Computed values

1. CsAsBr4 in P-1: r2SCAN+rVV10 bulk modulus 15 GPa
2. TiZnAl$_{2}$ in P4/mmm, tetragonal: r²SCAN bulk modulus 117 GPa
3. Ba$_{3}$BiP in Pnma, orthorhombic: r2SCAN+rVV10 bulk modulus 29 GPa
4. Zn$_{4}$BeS$_{5}$ in I-4m2, tetragonal: r²SCAN bulk modulus 82 GPa